| Crystal | Symmetry | Functional | Remark | Result |
|---|---|---|---|---|
| NaMo6Se6S2 | R-3 | r2SCAN | the magnetic order is undecided | largest atomic magnetic moment 0.08 μB; μ_0M 0.03 T; absolute DOS spin polarization at E_F 39 %; E(lowest non-FM order) − E(FM) 2 meV per magnetic atom |
| Ge2MoNaO6 | P-1 | r2SCAN | - | largest atomic magnetic moment 1.27 μB; μ_0M 0.00 T; E(lowest non-FM order) − E(FM) -175 meV per magnetic atom |